DFT results

Calculations on $\mathrm{N_{i}}$ in Mg$_2$SrN$_2$ in No. 164 with r2SCAN with HSE06 band edges yield an E$_{ZPL}$ (hole capture, initial charge -1) of 1.82 eV, a reorganisation energy λ for hole capture by a centre of charge -1 of 0.74 eV, a mean phonon energy E$_{ph}$ for capture of a hole by the -1 charge state of 81 meV, a HR factor S, lower limit (h⁺ capture, charge state -1) of 9.1, a classical energy barrier for hole capture by multiphonon emission at charge -1 of 0.40 eV and a PL band maximum ħω_max for radiative capture of a VBM hole in charge state -1 of 1.09 eV.
With r2SCAN with HSE06 band edges, we obtain for $\mathrm{K_{Ba}}$ in Ba$_2$Si$_5$N$_8$ in No. 31 (2a position with (x, y, z) = (0, 0.14, 0.37)) (remark: further charges may be stable) a ZPL energy for electron capture by the 0 charge state of 3.25 eV, an E$_{rel}$ (e⁻ capture at q = 0) of 0.85 eV, a mean phonon energy E$_{ph}$ for capture of an electron by the 0 charge state of 74 meV, a lower-bound estimate of the Huang–Rhys parameter S for electron trapping in charge state 0 of 11.4, a classical barrier for nonradiative electron capture in the 0 charge state of 1.71 eV and a peak emission energy E$_{em}$ for electron capture at charge 0 (if radiative) of 2.40 eV.
Calculations on $\mathrm{Ga_{S}}$ in GaY$_3$S$_6$ in No. 36 (4a position with (x, y, z) = (0, 0.46, 0.77)) with r2SCAN with HSE06 band edges (remark: further charges may be stable) yield a ZPL energy for electron capture by the +2 charge state of 1.55 eV, an E$_{rel}$ (e⁻ capture at q = +2) of 0.44 eV, a mean phonon energy E$_{ph}$ for capture of an electron by the +2 charge state of 25 meV, a lower-bound estimate of the Huang–Rhys parameter S for electron trapping in charge state +2 of 17.9, a classical barrier for nonradiative electron capture in the +2 charge state of 0.69 eV and a peak emission energy E$_{em}$ for electron capture at charge +2 (if radiative) of 1.11 eV.
Calculations on $\mathrm{H_{i}}$ in BaSi$_4$O$_9$ in No. 188 with r2SCAN with HSE06 band edges yield an E$_{ZPL}$ (hole capture, initial charge -1) of 3.64 eV.
With r2SCAN with HSE06 band edges, we obtain for $\mathrm{H_{i}}$ in CdHF$_{13}$As$_2$ in No. 14 an E$_{ZPL}$ (hole capture, initial charge -1) of 4.49 eV, a reorganisation energy λ for hole capture by a centre of charge -1 of 1.90 eV, a mean phonon energy E$_{ph}$ for capture of a hole by the -1 charge state of 73 meV, a classical energy barrier for hole capture by multiphonon emission at charge -1 of 0.88 eV, a PL band maximum ħω_max for radiative capture of a VBM hole in charge state -1 of 2.58 eV and a full width at half maximum of the emission band at room temperature for hole capture at charge -1 of 0.93 eV.
Calculations on Cl on S's site in AlPS4 in P-42c with r2SCAN+rVV10 with HSE06 band edges yield an E$_{ZPL}$ (hole capture, initial charge -1) of 2.01 eV, a reorganisation energy λ for hole capture by a centre of charge -1 of 0.73 eV, a mean phonon energy E$_{ph}$ for capture of a hole by the -1 charge state of 35 meV, a HR factor S, lower limit (h⁺ capture, charge state -1) of 20.8, a classical energy barrier for hole capture by multiphonon emission at charge -1 of 0.57 eV and a PL band maximum ħω_max for radiative capture of a VBM hole in charge state -1 of 1.29 eV.
With r2SCAN with HSE06 band edges, we obtain for $\mathrm{H_{i}}$ in 15R-ZnS an E$_{ZPL}$ (hole capture, initial charge -1) of 1.72 eV, a reorganisation energy λ for hole capture by a centre of charge -1 of 0.72 eV, a mean phonon energy E$_{ph}$ for capture of a hole by the -1 charge state of 20 meV, a HR factor S, lower limit (h⁺ capture, charge state -1) of 36.3, a classical energy barrier for hole capture by multiphonon emission at charge -1 of 0.35 eV and a PL band maximum ħω_max for radiative capture of a VBM hole in charge state -1 of 1.00 eV.
With r2SCAN with HSE06 band edges, we obtain for $\mathrm{v_{Ga}}$ in Ga$_2$Ag$_2$Se$_3$S in No. 5 a ZPL energy for electron capture by the 0 charge state of 0.91 eV, an E$_{rel}$ (e⁻ capture at q = 0) of 0.11 eV, a peak emission energy E$_{em}$ for electron capture at charge 0 (if radiative) of 0.80 eV and an emission linewidth at room temperature for electron capture by the 0 charge state of 0.18 eV.